DFT results

A (01-13) slab of Sc4In2O9 (P-3c1) was studied in r²SCAN, where its surface energy per unit area equals 1.52 J/m2.

The (111) surface of half-Heusler MnPtSn (F-43m) was studied in r²SCAN, where its surface energy per unit area equals 1.04 J/m2.